DFT results

Calculations on ordered TiIn0.2Al0.8 in P4/mmm, No. 123 with rev-vdW-DF2 yield an average volume per atom of 17 Å3/atom.

With r²SCAN, we obtain for Sc4TaRh5 in P4/mmm (remark: metallic, and in good metals electrons carry most of the heat) a Pugh's ratio B/G of 3.30, a speed of sound (longitudinal) of 4.87 km s⁻¹, a transverse wave speed cT of 2.26 km s⁻¹, an average acoustic velocity of 2.55 km s⁻¹, a ΘD of 298 K and a minimum lattice thermal conductivity of 0.81 W/(m K).

With PET-MAD-S 1.6 (machine-learned potential), we obtain for In2Al5As6Sb in R3m, No. 160 a lowest optical phonon frequency at Γ (imaginary shown as negative) of 29.54 cm-1.

Calculations on SmSI in R-3m, No. 166 with r2SCAN+rVV10 yield a shear modulus of 11.1 GPa, an elastic modulus of 29.1 GPa, a negative ratio of transverse to axial strain of 0.31, a volumetric mass density of 5.25 g cm⁻³, an inverse volume compressibility of 23.5 GPa and an elastic anisotropy index Aᵁ of 0.52. In the lab, it shows a density of 5.25 g/cm³ (rhombohedral, direct density measurement).

With r²SCAN, we obtain for Bi2Cu2O2SeS in P4mm, No. 99 a high-frequency edge of the phonon DOS of 505 cm-1, a highest zone-center longitudinal optical phonon frequency of 504 cm-1, a phonon band center of 177 cm-1, a first-moment Debye temperature of 341 K, a largest frequency gap in the phonon band structure of 33 cm-1 and a zero-point energy of 33.0 meV atom⁻¹.

With r2SCAN+U, we obtain for Mn3Cr3Te2O16 in P1 an effective hole mass mh parallel to [110] of 0.91 mₑ and an effective hole mass mh parallel to [1−10] of 2.0 mₑ.

Calculations on La4AgSnO (lanthanum silver tin oxide) in Cmcm, No. 63 with r²SCAN yield a minimum lanthanum–oxygen bond distance d_min of 2.46 Å, a minimum lanthanum–silver bond distance d_min of 3.02 Å and a minimum lanthanum–tin bond distance d_min of 3.21 Å.

Calculations on LiAg15Ga16Se24S8 (121) in P1, No. 1 with r²SCAN (remark: may be polar) yield a surface energy γ of 0.5 J/m².